First-principles data

formula	space group	functional	result
K2InLiTeSe	I212121	PET-MAD-S 1.6 (machine-learned potential)	volume of the unit cell 761.3 Å³; number of atoms in the cell 24
TaTiV2N4	Pmm2	HSE06	unit-cell volume 74.15 Å³; number of formula units Z 1; volume per atom 9.269 Å³
ZnRhV	P4/nmm	optB88-vdW	unit cell volume 82.53 Å³; number of formula units Z 2; volume per atom 13.75 Å³
RbMgInBr6	P312	PBEsol+D3(BJ)	unit-cell volume 293.4 Å³; number of atoms in the cell 9
ScSbTe$_{3}$	Immm	SevenNet-l3i5 (machine-learned potential)	unit-cell volume (Z = 4) 624.4 Å³
V$_{2}$RhS$_{4}$	C2/m	r2SCAN	conventional cell volume 224.3 Å³; number of formula units Z 2
HfGeSi2O8	P3	MACE-MPA-0 (machine-learned potential)	unit cell volume (12 atoms) 225.9 Å³; volume per atom 18.82 Å³
TiZrHf$_{2}$O$_{8}$	Pmm2	MACE-MPA-0 (machine-learned potential)	unit cell volume 244.1 Å³; number of atoms in the cell 12
Zr$_{8}$Ge$_{8}$Sb$_{2}$AsTe$_{5}$	P4mm	r2SCAN	cell volume V (Z = 1) 511.7 Å³
Fe$_{4}$Ti$_{4}$Ge$_{5}$Sn$_{2}$	Fmm2	PBE	unit cell volume 1860 Å³; number of formula units Z 8
Ba$_{3}$SeTe$_{2}$	P$\bar{3}$m1	r2SCAN	unit-cell volume 248.8 Å³; number of atoms in the cell 6
TaWS2Se2	P3m1	PBE+D3(BJ)	unit cell volume 115.8 Å³; number of atoms in the cell 6
rock-salt ScSe	Fm-3m	PBE+SOC	cell volume (8 atoms) 166.5 Å³
monoclinic InAlGa2As2Bi2	Pm	MACE-MPA-0 (machine-learned potential)	unit cell volume 238.8 Å³; number of formula units Z 1
CSi$_{3}$	P3m1	PBEsol	cell volume V 116.4 Å³; number of formula units Z 2
barium metatantalate	Pbam	SevenNet-l3i5+D3(BJ) (machine-learned potential)	volume of the conventional unit cell (Z = 2) 252.7 Å³; volume per atom 14.04 Å³
Al$_{3}$NiPtRu	P4mm	PBEsol	conventional cell volume 78.39 Å³; number of atoms in the cell 6; volume per atom 13.07 Å³
Al$_{2}$AgLa$_{3}$	P4/mmm	r2SCAN	unit-cell volume (6 atoms) 166.0 Å³
TiTa4	Fmmm	MACE-MPA-0 (machine-learned potential)	cell volume V 359.7 Å³; number of formula units Z 4; volume per atom 17.99 Å³
vanadium oxyphosphate	Cc	r2SCAN	unit-cell volume 426.4 Å³; number of formula units Z 4
Pd$_{5}$B	P2$_{1}$/c	r2SCAN	unit-cell volume (Z = 4) 331.9 Å³
PbSi3Ge4	P3m1	PET-OMat-S (machine-learned potential)	volume of the unit cell (Z = 1) 195.4 Å³
LaSiBO$_{5}$ stillwellite	P3$_{1}$	r2SCAN	unit-cell volume 277.0 Å³; number of formula units Z 3
TaBa$_{2}$RbO$_{5}$	Immm	PET-OMat-S (machine-learned potential)	conventional cell volume (18 atoms) 332.0 Å³